Simulation summary

| Compound | Symmetry | Case | Theory | Remark | Result |
|---|---|---|---|---|---|
| SnBiTe$_{3}$ | R-3 | - | r2SCAN+D3(BJ) | - | hole mass (harmonic mean over directions) 0.413 m_e |
| SrCaMgP2 | Cmc21 | - | PBEsol | - | hole mass (harmonic mean over directions) 0.433 m_e; shear modulus (Hill average) 31.97 GPa; Young's modulus (Hill average) 78.55 GPa; Poisson's ratio (Hill average) 0.228; longitudinal speed of sound in a polycrystal 5.567 km/s; transverse speed of sound in a polycrystal 3.303 km/s |
| C$_{6}$H$_{2}$Cl$_{2}$O$_{4}$ | P2$_{1}$/c | - | TASK | - | hole mass (harmonic mean over directions) 3.052 m_e |
| Y$_{2}$PdZnO$_{6}$ | R-3 | - | PBEsol+SOC | - | hole mass (harmonic mean over directions) 1.649 m_e |
| CsMg$_{2}$Ca$_{2}$As$_{3}$ | Pmmm | - | PBEsol | - | hole mass (harmonic mean over directions) 0.748 m_e |
| NaScSe$_{2}$ | P3m1 | - | PBEsol | doubtful | hole mass (harmonic mean over directions) 0.385 m_e |
| Ge$_{6}$SSe$_{3}$Te$_{2}$ | P3m1 | +3% biaxial strain parallel to (0001) | r2SCAN | - | hole mass (harmonic mean over directions) 0.178 m_e; energy relative to the unstrained cell 12.36 meV/atom; mean in-plane stress, positive in tension 2.700 GPa |
| LiNbIrIn | F-43m | - | vdW-DF-C09 | - | hole mass (harmonic mean over directions) 0.253 m_e; shear modulus (Hill average) 78.15 GPa; Young's modulus (Hill average) 204.4 GPa; elastic constant C11 242.5 GPa; elastic constant C12 144.9 GPa |
| Rb$_{2}$CuBr$_{3}$Cl | Amm2 | - | HSE06 | not the ground state; doubtful | hole mass (harmonic mean over directions) 1.634 m_e |
| Ag$_{2}$Ga$_{2}$SO$_{3}$ | C2 | - | r2SCAN | - | hole mass (harmonic mean over directions) 1.952 m_e |
| Ba2AuO2Br | R-3m | - | r2SCAN+D3(BJ)-ATM | doubtful | hole mass (harmonic mean over directions) 4.435 m_e |
| Zr$_{2}$N$_{2}$O | I4/mmm | - | LDA | doubtful | hole mass (harmonic mean over directions) 0.742 m_e |
| CoAsO$_{4}$ | C2/m | 2D sheet, 4 monolayers | LDA | doubtful | hole mass (harmonic mean over directions) 4.023 m_e |
| SrAu$_{2}$SiSSe$_{3}$ | P1 | - | r2SCAN | - | hole mass (harmonic mean over directions) 0.592 m_e |
| Al$_{7}$PAs$_{6}$ | R3m | - | r2SCAN | - | hole mass (harmonic mean over directions) 0.294 m_e |
| Cd$_{6}$S$_{2}$Se$_{3}$Te | P31m | - | PBEsol+D3(BJ) | - | hole mass (harmonic mean over directions) 0.181 m_e |